At the PET-OMAD-S+D3(BJ) (machine-learned potential) level, InS (space group C2/m) shows a unit cell volume (8 atoms) of 169.5 Å³.